Simulation summary

HgZn2Te3 [Cc]
functional: r2SCAN with spin–orbit coupling
remark: The undoped crystal's own electrons and holes change the coefficient by 10 μV/K or more up to 10¹⁸ per cm³ at 900 K, and the second set's often at heavier doping and lower temperature too. Those values hang on the gap, and on giving electrons and holes the same relaxation time. r2SCAN usually makes a gap too narrow. HSE06 gives these bands a gap of 1.14 eV
undoped carriers of each sign (600 K): 6.2e+15 per cm³
undoped carriers of each sign (900 K): 1.4e+17 per cm³

cubic LuPd (111)/orthorhombic SrCaGe (001) stack
functional: r2SCAN+rVV10
shortest distance across: 2.84 Å
interface dipole: 1.47 eV

Sc5Ga6Al [Immm]
functional: DFT (r2SCAN)
plasma frequency: 3.08 eV
rms Fermi velocity: 3.77 ×10⁵ m/s
resistivity times mean free path: 21.1 ×10⁻¹⁶ Ω m²
lowest plasma frequency: 2.31 eV
highest plasma frequency: 3.60 eV
resistivity times mean free path along best axis: 15.3 ×10⁻¹⁶ Ω m²

Ni4Pd2InSn [Amm2]
functional: MACE-MPA-0 (machine-learned potential)
transverse speed of sound in a polycrystal: 2.195 km/s
elastic Debye temperature: 303.5 K